Simulation summary

With PBEsol+DMFT, we obtain for Ti3S2Se4 in No. 156 (under biaxial strain of -0.5% in the (0001) plane) a Sommerfeld coefficient γ of 4.887 mJ/(mol K²).

Calculations on AgNi2InSb in No. 156 with PBEsol+DMFT yield a Sommerfeld coefficient γ of 5.195 mJ/(mol K²).

With PBEsol+DMFT, we obtain for PbVO2H in No. 123 a Sommerfeld coefficient γ of 28.455 mJ/(mol K²).

Calculations on TiPd2Co in No. 123 (keeping the HfPd2Co lattice) with PBEsol+DMFT yield a Sommerfeld coefficient γ of 39.124 mJ/(mol K²).

Calculations on ErRuAuSn in I-4m2 with PBEsol+DMFT yield a Sommerfeld coefficient γ of 8.368 mJ/(mol K²).

Calculations on SmCo2Ge2(101) in No. 139 (3.7 Å thick layer) with PBEsol+DMFT yield a Sommerfeld coefficient γ of 18.215 mJ/(mol K²).

Calculations on AlNi3Pt4 in No. 139 with PBEsol+DMFT yield a Sommerfeld coefficient γ of 51.608 mJ/(mol K²).

Calculations on Cr2IrRh in P4/mmm with PBEsol+DMFT yield a Sommerfeld coefficient γ of 13.080 mJ/(mol K²).

Calculations on MgNi2Sb in Fm-3m with PBEsol+DMFT yield a Sommerfeld coefficient γ of 4.456 mJ/(mol K²).

Calculations on Ti2WAl in No. 123 with PBEsol+DMFT yield a Sommerfeld coefficient γ of 6.008 mJ/(mol K²).

With PBEsol+DMFT, we obtain for CoCrP2 in No. 26 a Sommerfeld coefficient γ of 18.160 mJ/(mol K²).

Calculations on TiNbO4(110) in No. 109 (7.1 Å thick layer) with PBEsol+DMFT yield a Sommerfeld coefficient γ of 3.420 mJ/(mol K²).

With PBEsol+DMFT, we obtain for Fe2PtAl3 in P4/mmm (+2% uniaxial strain along [100], other dimensions held) a Sommerfeld coefficient γ of 23.688 mJ/(mol K²).

Calculations on Ta2Pd in No. 69 with PBEsol+DMFT yield a Sommerfeld coefficient γ of 5.298 mJ/(mol K²).

With PBEsol+DMFT, we obtain for In2CuGa3O6 in No. 12 (under biaxial strain of -3% in the (001) plane) a Sommerfeld coefficient γ of 9.16 mJ/(mol K²).

Calculations on CoPt2Cu2Al in No. 42 (at p = 3 GPa) with PBEsol+DMFT yield a Sommerfeld coefficient γ of 28.218 mJ/(mol K²).

Calculations on NiAu2Sn4 in No. 166 with PBEsol+DMFT yield a Sommerfeld coefficient γ of 8.057 mJ/(mol K²).

With PBEsol+DMFT, we obtain for Co5Ge in No. 38 a Sommerfeld coefficient γ of 69.66 mJ/(mol K²).

Calculations on NbSn2 in No. 140 with PBEsol+DMFT yield a Sommerfeld coefficient γ of 5.133 mJ/(mol K²).

With PBEsol+DMFT, we obtain for CrB-type vanadium monoboride (VB) a Sommerfeld coefficient γ of 1.820 mJ/(mol K²).

With PBEsol+DMFT, we obtain for CdNi2 in Pnma a Sommerfeld coefficient γ of 12.525 mJ/(mol K²).

Calculations on Ta3Rh in No. 223 with PBEsol+DMFT yield a Sommerfeld coefficient γ of 4.428 mJ/(mol K²).

With PBEsol+DMFT, we obtain for Ta2NbCN2 in No. 6 a Sommerfeld coefficient γ of 3.174 mJ/(mol K²).

With PBEsol+DMFT, we obtain for Zr2TiPt in No. 123 a Sommerfeld coefficient γ of 9.080 mJ/(mol K²).